## Sr5CoP4 (C2/m)
r²SCAN results
net magnetic moment per formula unit: 0.00 μB

## Ni3IrSi8 (Pm-3m)
r²SCAN results
total magnetic moment: 0.00 μB per formula unit

## FeAu (P4/mmm)
r²SCAN results
net magnetic moment: 3.1 μB/formula unit

## Mn2MoS2Se4 (P3m1)
vdW-DF-cx results
remark: another spin order may be lower
magnetic moment per formula unit: 4.51 μB

## MnCo2B (Pnma)
r²SCAN results
total spin moment per formula unit: 5.9 μB

## KInZrS4 (P21/m)
PBE results
total spin moment: 0.00 μB per formula unit

## CsTaN2 (I-42d)
r²SCAN results
net magnetic moment: 0.00 μB per formula unit

## Co5Mo3 (P4/mmm)
MS-B86bl results
remark: not the ground state
magnetic moment: 6.17 μB per formula unit